DFT results

| Crystal | Symmetry | Method | Result |
|---|---|---|---|
| Na2AuBi | Cmme | r2SCAN | unit cell volume 444.0 Å³; number of atoms in the cell 16 |
| NaAlSe2 | I4/mcm | r2SCAN+rVV10 | unit cell volume 361.6 Å³; number of atoms in the cell 16; volume per atom 22.60 Å³ |